DFT results

Task: estimate the PET-OMat-S (machine-learned potential) result for cubic Ca2PdAu (Fm-3m) (remark: without LO-TO splitting).
Answer: ω_max(Γ) 202 cm⁻¹

Q: What does rev-vdW-DF2 give for tetragonal SrHgIn2Ge (I4mm) (-2.4% biaxial strain in the (110) plane) (remark: without LO-TO splitting)?
A: The ω_max(Γ) is 185 cm⁻¹.

Q: What does DFT (r2SCAN) give for rhombohedral LaPd2Ga (R-3m) (remark: without LO-TO splitting)?
A: The ω_max(Γ) is 191 cm⁻¹.

Q: What does r2SCAN+rVV10 give for tetragonal Ba4SnAs4 (P42/nmc) (remark: without LO-TO splitting)?
A: The ω_max(Γ) is 215 cm⁻¹.

Q: What does r2SCAN+D4 give for Ba2NF (R-3m) (remark: without LO-TO splitting)?
A: The ω_max(Γ) is 393 cm⁻¹.

Q: What does DFT (LDA) give for tetragonal Sb4AlNAs4 (I-4) (remark: without LO-TO splitting)?
A: The ω_max(Γ) is 388 cm⁻¹.

Task: estimate the hybrid DFT (HSE06) result for monoclinic ZnTeO4 (P2/c) (+2.4% biaxial strain in the (010) plane) (remark: without LO-TO splitting).
Answer: ω_max(Γ) 786 cm⁻¹

Task: estimate the DFT (PBEsol) result for trigonal Ca2ScS3 (P-3m1) (remark: without LO-TO splitting).
Answer: ω_max(Γ) 318 cm⁻¹

Task: estimate the PET-OMAD-S (machine-learned potential) result for monoclinic Al3Ga2Sb2As3 (Cm) (+0.5% biaxial strain in the (001) plane) (remark: without LO-TO splitting).
Answer: ω_max(Γ) 342 cm⁻¹

Task: estimate the DFT (r2SCAN) result for monoclinic Ca3P3N7 (P2/c) (remark: without LO-TO splitting).
Answer: ω_max(Γ) 1154 cm⁻¹

Task: estimate the DFT (r2SCAN) result for cubic CdZn7Se8 (F-43m) (remark: without LO-TO splitting).
Answer: ω_max(Γ) 214 cm⁻¹

Task: estimate the PET-OMat-S (machine-learned potential) result for trigonal Pt7Ni2 (P-31m) (remark: without LO-TO splitting).
Answer: ω_max(Γ) 202 cm⁻¹

Task: estimate the DFT (PBEsol) result for tetragonal Ti3WNi2 (P4/mmm) (remark: without LO-TO splitting).
Answer: ω_max(Γ) 293 cm⁻¹

Q: What does DFT (PBEsol) give for orthorhombic Ti4Ta4SiGe3 (Amm2) (+2.4% biaxial strain in the (100) plane, other dimensions held) (remark: without LO-TO splitting)?
A: The ω_max(Γ) is 336 cm⁻¹.

Q: What does DFT (r2SCAN) give for Al3N2Sb (P3m1) (remark: without LO-TO splitting)?
A: The ω_max(Γ) is 756 cm⁻¹.

Task: estimate the DFT (PBEsol) result for CdAs2 (I4122) (remark: without LO-TO splitting).
Answer: ω_max(Γ) 252 cm⁻¹

Task: estimate the DFT (PBEsol) result for rhombohedral Mg2In3 (R-3m) (remark: without LO-TO splitting).
Answer: ω_max(Γ) 229 cm⁻¹

Task: estimate the DFT (r2SCAN) result for orthorhombic Cs2CaSe2 (Ibam) (remark: without LO-TO splitting).
Answer: ω_max(Γ) 273 cm⁻¹

Q: What does DFT (PBEsol) give for tetragonal V4NbC4 (I4/m) (remark: without LO-TO splitting)?
A: The ω_max(Γ) is 713 cm⁻¹.

Q: What does DFT (PBE) give for β-Bi2Mo2O9 (remark: without LO-TO splitting)?
A: The ω_max(Γ) is 898 cm⁻¹.

Task: estimate the DFT (PBEsol) result for orthorhombic TaW5 (Cmmm) (-2.4% uniaxial strain along [001]) (remark: without LO-TO splitting).
Answer: ω_max(Γ) 232 cm⁻¹

Task: estimate the DFT (r2SCAN) result for orthorhombic distrontium copper trioxide (Sr2CuO3) (Immm) (+2.4% biaxial strain in the (001) plane, other dimensions held) (remark: without LO-TO splitting).
Answer: ω_max(Γ) 486 cm⁻¹

Task: estimate the PET-OMat-S (machine-learned potential) result for rhombohedral Y2Rh3Al (R-3m) (remark: without LO-TO splitting).
Answer: ω_max(Γ) 359 cm⁻¹

Q: What does DFT (r2SCAN) give for BaZnO2 (Pnma) (remark: without LO-TO splitting)?
A: The ω_max(Γ) is 603 cm⁻¹.